| compound | space group | method | result |
|---|---|---|---|
| Sr₂MgAu | Amm2, No. 38 | r2SCAN | unit cell volume 269.9 Å³; number of atoms in the cell 8; volume per atom 33.74 Å³ |
| Sc₂ZnO₄ | Fd3̄m, No. 227 | PBEsol | unit cell volume (56 atoms) 660.9 Å³ |
| MnFeSc₂O₆ | Cm, No. 8 | r²SCAN+U | cell volume V 663.6 Å³; number of formula units Z 6; volume per atom 11.06 Å³ |
| YIr4Ge6 | I-42m | PET-OMat-S (machine-learned potential) | cell volume 400.9 Å³; number of atoms in the cell 22 |
| Ca₃SnSe₄ | P4/mmm, No. 123 | r²SCAN+rVV10 | conventional cell volume 209.4 Å³; number of formula units Z 1 |
| Hf₂Ti₂VN₅ | R3m, No. 160 | SevenNet-0 (machine-learned potential) | unit cell volume (hexagonal axes) 311.0 Å³; number of atoms in the cell 30 |
| TmTaO₄ (thulium orthotantalate) | P2/c, No. 13 | r2SCAN | volume of the conventional unit cell (12 atoms) 142.9 Å³; volume per atom 11.91 Å³ |
| Zn3GaAlS6 | R3m | r²SCAN+D4 | conventional cell volume (hexagonal axes, Z = 3) 632.5 Å³; volume per atom 19.17 Å³ |
| HfNb₄ | Fmmm, No. 69 | HSE06 | cell volume V 374.8 Å³; number of atoms in the cell 20 |
| Be₄TeO₇ | P6₃mc, No. 186 | HSEsol | cell volume V 213.4 Å³; number of formula units Z 2 |
| Cs₅HBr₄ | I4/m, No. 87 | optPBE-vdW | cell volume 926.9 Å³; number of formula units Z 2; volume per atom 46.35 Å³ |
| CoMn | Pm3̄m, No. 221 | PBEsol | unit cell volume (Z = 1) 22.19 Å³; volume per atom 11.09 Å³ |